Calculated properties

[DFT (r2SCAN)] La2Zn5Al3 (No. 115), neutral missing Al atom (4-fold site), 40-atom cell: mean outward shift of the defect site's first shell of neighbours = -0.335 Å, largest shift of a host atom = 0.339 Å
[r2SCAN+rVV10] Tl2TeBr (No. 63): formation energy = -0.56 eV/atom
[r2SCAN+rVV10 with HSE06 band edges] Cu2Ga2Te3S (No. 5), vanadium dopant on a Cu site: transition level above valence band (+2/+1) = 0.11 eV, transition level below conduction band (+2/+1) = 1.37 eV, transition level above valence band (+1/0) = 1.19 eV, transition level below conduction band (+1/0) = 0.29 eV, transition level above valence band (0/-2) = 1.47 eV, transition level below conduction band (0/-2) = 0.01 eV
[DFT-PBEsol] L12 PdCu3, Nb dopant on a Pd site, 1 in 8: substitution energy = 1.33 eV